- BaCdSbF (P4/nmm), (101) surface, ending in Sb over CdF, from the bulk band edges: r²SCAN+rVV10 surface IP 4.30 eV
- BaBiSn (Immm): r²SCAN+rVV10 (ρλ)_max (worst transport axis) 36.0 ×10⁻¹⁶ Ω m²
- GeLi2S4Zn (Ama2): SevenNet-l3i5+D3(BJ) (machine-learned potential) bulk modulus K 51 GPa
- CuInMgTi (P4mm), (110) surface, 6.4 Å film: PBEsol surface energy per unit area 1.22 J/m²
- Ca5MgNi4 (C2/m): r2SCAN shear modulus G 13.7 GPa, E 36.0 GPa, Poisson's ratio (μ) 0.31, volumetric mass density 3.04 g/cm³, bulk modulus 31.0 GPa, universal anisotropy 2.7
- AgAuF5 (C2/c): r²SCAN+rVV10 C11 41.5 GPa, C12 13.9 GPa, C13 47.1 GPa, C22 44.0 GPa, C23 44.0 GPa, C33 142 GPa
- SSe7Zn8 (F-43m), Se_Zn center, site 16e at 0.62 0.62 0.62, in the growth that favours it most: r²SCAN with HSE06 band edges (remark: further charges may be stable) formation energy (E_F = E_g/2) 1.67 eV
- Ag2UO2(PO4)2 (C2/m): r2SCAN n-type DOS effective mass 9.2 m₀, electron effective density of states (Nc) at 300 K 7e+20 per cm³, ΔE to next CB (same spin) 0.00 eV, hole effective mass m_h* 3.2 m₀, valence-band density-of-states effective mass 4.2 m₀, 300 K effective density of valence-band states N_V 2.2e+20 per cm³
- Ge4LaNi2Sr (Amm2): r2SCAN La 5d orbital occupancy per atom 2.2, centre of gravity of the occupied La 5d states with respect to the Fermi energy -2.69 eV, La 4f orbital occupancy per atom 0.2, centre of gravity of the occupied La 4f states with respect to the Fermi energy -1.78 eV, Ni 3d orbital occupancy per atom 8.9, centre of gravity of the occupied Ni 3d states with respect to the Fermi energy -2.07 eV
- cubic Cu3N, Zn_Cu center, in equilibrium with the phases into which the crystal would decompose: r²SCAN with HSE06 band edges formation energy (E_F = E_g/2) 0.33 eV
- NiAs2/c-BN(001): r2SCAN interface energy 4.74 J/m²
- Al4C2.875Si0.125 (R-3m), disordered solid solution: r2SCAN volume per atom 11.8 Å³/atom